- Na₂AgBr₃ (space group #164): PBEsol, harmonic, at constant volume harmonic heat capacity at 298 K by PBEsol 146.4 J/(mol K)
- Ca₃In₂P₄ (space group #58): a learned potential, harmonic, on a structure that the potential relaxed and DFT didn't ratio of the lowest phonon gap's upper edge to its lower (1 if there is no gap) by a learned potential 1, zero-point energy by a learned potential 36.3 meV per atom, vibrational entropy at 298 K by a learned potential 274.5 J/(mol K)
- TmIr₃B₂ (space group #191): r²SCAN, harmonic, at constant volume harmonic heat capacity at 298 K by r2SCAN 129.6 J/(mol K)
- ScRhH₃ (space group #63): r²SCAN, harmonic, at constant volume harmonic heat capacity at 298 K by r2SCAN 63.5 J/(mol K)
- BaReO3Cl3 (space group P31c): a learned potential, harmonic, on a structure that the potential relaxed and DFT didn't ratio of the lowest phonon gap's upper edge to its lower (1 if there is no gap) by a learned potential 1.27, zero-point energy by a learned potential 51.9 meV per atom, vibrational entropy at 298 K by a learned potential 243.2 J/(mol K)
- rock-salt CaO (space group Fm-3m): GGA-PBE mean linear thermal expansion coefficient at 300 K 13.06 10⁻⁶/K, mean Grüneisen parameter at 300 K 1.652, heat capacity at constant pressure at 300 K 43.48 J/(mol K), entropy at 298.15 K 41.88 J/(mol K) [experimental value: linear thermal expansion coefficient 13 10⁻⁶/K (ceramic, 298 to 673 K, 96.3% dense), Grüneisen parameter 1.27, heat capacity 42 J/(mol K) (single crystal, 298 K), standard entropy 39.6 J/(mol K) (298 K)]
- ZnBrCl (space group #33): PBEsol, harmonic, at constant volume harmonic heat capacity at 298 K by PBEsol 71.1 J/(mol K)
- NiCu₂Hg (space group #123): GGA-PBEsol lowest optical phonon at the zone centre (negative if imaginary) 105.7 cm⁻¹, mean linear thermal expansion coefficient at 300 K 15.32 10⁻⁶/K, mean Grüneisen parameter at 300 K 2.381, heat capacity at constant pressure at 300 K 99.48 J/(mol K), entropy at 298.15 K 147.04 J/(mol K)